First-principles data

When IrNbGe in Pnma is calculated with r2SCAN+rVV10, the cell volume V is 185.5 Å³ and the number of formula units Z is 4.
When V3CaO5 in Cmcm is calculated with DFT (r2SCAN), the unit cell volume is 375.5 Å³, the number of atoms in the cell is 36 and the volume per atom is 10.43 Å³.
When TaSrNaO4 in P4/nmm is calculated with hybrid DFT (HSE06), the volume of the conventional unit cell (14 atoms) is 196.3 Å³.
When Ag3AsS3Te in R3m is calculated with DFT (r2SCAN), the unit cell volume (hexagonal axes) is 817.2 Å³ and the number of formula units Z is 3.
When AuCdSb3 in I4mm is calculated with rVV10, the volume of the conventional unit cell is 277.1 Å³, the number of formula units Z is 2 and the volume per atom is 27.71 Å³.
When Sn8MnCs8I7O48 in P312 is calculated with r2SCANh, the volume of the unit cell is 1314 Å³ and the number of formula units Z is 1.
When Ti2BiCsO6 in P4/mmm is calculated with DFT (PBE), the unit-cell volume is 128.3 Å³ and the number of formula units Z is 1.
We ran PET-OMat-S (machine-learned potential) on BiSc4Te3 in I4/mmm and found that its conventional cell volume is 417.4 Å³, its number of formula units Z is 2 and its volume per atom is 26.09 Å³.